DFT results

Calculations on monoclinic GeFBr in C2/m, No. 12 with optB88-vdW yield a calculated band-gap energy of 2.66 eV.

With r2SCAN+U, we obtain for PbNiF6 in R-3 an electron eff. mass (ab plane) of 0.80 m0 and an effective electron mass in the c direction of 0.71 m0.

Calculations on orthorhombic Ba$_2$SrY$_3$Ag$_3$Al$_3$ in Imm2, No. 44 with SevenNet-0 (machine-learned potential) yield an E$_{form}$ of -0.15 eV/atom.

Calculations on tetragonal TlPb$_8$O$_4$Br$_9$ in P4/n, No. 85 with r2SCAN+rVV10 yield a lead 6p occupation number per atom of 1.1, an occupied Pb 6p band centre relative to the VBM of -2.32 eV, an oxygen 2p occupation number per atom of 4.9, an occupied O 2p band centre relative to the VBM of -2.12 eV, a bromine 4p occupation number per atom of 5.4 and an occupied Br 4p band centre relative to the VBM of -1.52 eV.

Calculations on orthorhombic Cu$_3$BiTe$_4$ in Fmm2, No. 42 with DFT (r2SCAN) yield a mean atomic volume of 28.6 Å³ per atom.

With DD-RSH-CAM, we obtain for rhombohedral RbCl (rubidium chloride) in R3m, No. 160 a calculated E$_g$^dir of 8.509 eV. Experiment gives RbCl (NaCl type, Fm-3m) a band gap of 8.2 eV.

Calculations on Ca4Ag3Au in P4/mmm with DFT (r2SCAN) yield a bare plasma frequency ω$_{pl}$ of 6.05 eV, a √⟨v_F²⟩ of 6.77 ×10⁵ m/s, an electrical resistivity times electron MFP of 10.3 ×10⁻¹⁶ Ω m², a lowest plasma frequency ω$_p$ of 5.98 eV, a largest principal value of ω$_p$ of 6.20 eV and a resistivity × MFP along the best axis of 10.2 ×10⁻¹⁶ Ω m².

With r2SCAN with HSE06 band edges, we obtain for a missing K atom in orthorhombic KNb$_3$O$_8$ (potassium triniobate) in Cmcm, No. 63 (remark: further charges may be stable) an emission FWHM at 300 K for electron capture in charge state 0 of 0.69 eV.